Calculated properties

When copper dissolved at low concentration in cubic Ir3Ge7 [Im-3m] is calculated with r²SCAN (remark: it replaces Ge), the solution energy at the solubility limit is -0.11 eV and the volume change is -1.4 Å³ per solute atom.
We ran r²SCAN on copper dissolved at low concentration in WC-type ZrTe (remark: it replaces Zr) and found that its solution energy at the solubility limit is 1.66 eV and its volume change is 5.8 Å³ per solute atom.
When dilute oxygen replacing carbon in rhombohedral Ti5Al2C3 [R-3m] is calculated with r²SCAN, the solution energy at the solubility limit is -0.28 eV and the volume change is -3.1 Å³ per solute atom.
We ran r²SCAN on a dilute Mn solute in Mo3Al8 [C2/m] (remark: it replaces Mo) and found that its solution energy at the solubility limit is 0.38 eV, its volume change is -2.4 Å³ per solute atom and its magnetic moment of the solute atom is 2.5 Bohr magnetons.
When a dilute Pt solute in C40 TaSi2 [P6222] is calculated with r²SCAN (remark: it replaces Si), the solution energy at the solubility limit is 1.45 eV and the volume change is 5.9 Å³ per solute atom.
We ran r²SCAN on barium dissolved at low concentration in orthorhombic Sc4GeS2 [Cmcm] (remark: it replaces Sc) and found that its solution energy at the solubility limit is 2.10 eV and its volume change is 25.2 Å³ per solute atom.
We ran r²SCAN on a dilute Cu solute in Nb5N6 [P63/mcm] (remark: it replaces Nb) and found that its solution energy at the solubility limit is 0.66 eV and its volume change is -1.1 Å³ per solute atom.
When barium dissolved at low concentration in orthorhombic YCu2 [Imma] is calculated with r²SCAN (remark: it replaces Y), the solution energy at the solubility limit is 1.14 eV and the volume change is 12.7 Å³ per solute atom.
We ran r²SCAN on a dilute Cu solute in Yb5Pb3 [P63/mcm] (remark: it replaces Pb) and found that its solution energy at the solubility limit is 1.18 eV and its volume change is -11.0 Å³ per solute atom.
When phosphorus dissolved at low concentration in D03 Ta3W is calculated with r²SCAN (remark: it replaces Ta), the solution energy at the solubility limit is 2.05 eV and the volume change is -5.2 Å³ per solute atom.
We ran r²SCAN on tantalum dissolved at low concentration in hexagonal ThPtGa [P-62m] (remark: it replaces Th) and found that its solution energy at the solubility limit is 1.38 eV and its volume change is -14.0 Å³ per solute atom.
When manganese dissolved at low concentration in D024 ZrPd3 is calculated with r²SCAN (remark: it replaces Zr), the solution energy at the solubility limit is -0.55 eV, the volume change is -4.4 Å³ per solute atom and the magnetic moment of the solute atom is 4.4 Bohr magnetons.
When dilute magnesium replacing tungsten in ε-W2C is calculated with r²SCAN, the solution energy at the solubility limit is 0.01 eV and the volume change is 0.8 Å³ per solute atom.
We ran r²SCAN on a dilute Zn solute in NiPt3 [P4/mmm] (remark: it replaces Ni) and found that its solution energy at the solubility limit is 0.34 eV and its volume change is 1.9 Å³ per solute atom.
When gallium dissolved at low concentration in hexagonal NbCrGe [P-62m] is calculated with r²SCAN (remark: it replaces Ge), the solution energy at the solubility limit is 0.73 eV and the volume change is -0.5 Å³ per solute atom.
When zirconium dissolved at low concentration in MnP-type NiGe is calculated with r²SCAN (remark: it replaces Ge), the solution energy at the solubility limit is 2.00 eV and the volume change is 6.4 Å³ per solute atom.
When a dilute Co solute in Ti2GaC MAX phase [P63/mmc] is calculated with r²SCAN (remark: it replaces Ga), the solution energy at the solubility limit is 1.68 eV, the volume change is -3.8 Å³ per solute atom and the magnetic moment of the solute atom is 1.9 Bohr magnetons.
When a dilute Si solute in TiPt8 [I4/mmm] is calculated with r²SCAN (remark: it replaces Ti), the solution energy at the solubility limit is 1.01 eV and the volume change is -2.0 Å³ per solute atom.
We ran r²SCAN on gallium dissolved at low concentration in ε-Ag3Sn (remark: it replaces Sn) and found that its solution energy at the solubility limit is 0.12 eV and its volume change is -7.3 Å³ per solute atom.
We ran r²SCAN+rVV10 on lanthanum dissolved at low concentration in 1T'-MoTe2 (remark: it replaces Mo) and found that its solution energy at the solubility limit is 2.86 eV and its volume change is 17.2 Å³ per solute atom.
We ran r²SCAN on nickel dissolved at low concentration in hexagonal Ta2N [P-31m] (remark: it replaces Ta) and found that its solution energy at the solubility limit is 2.36 eV and its volume change is -2.4 Å³ per solute atom.
We ran r²SCAN+rVV10 on indium dissolved at low concentration in monoclinic HfTe3 [P2_1/m] (remark: it replaces Hf) and found that its solution energy at the solubility limit is 1.19 eV and its volume change is 13.0 Å³ per solute atom.
We ran r²SCAN on silicon dissolved at low concentration in orthorhombic FeAl6 [Cmcm] (remark: it replaces Al) and found that its solution energy at the solubility limit is 0.59 eV and its volume change is -3.5 Å³ per solute atom.
When palladium dissolved at low concentration in tetragonal ordered Sn0.25Ge0.75 [P-4m2] is calculated with r²SCAN (remark: it replaces Ge), the solution energy at the solubility limit is 1.31 eV and the volume change is -6.0 Å³ per solute atom.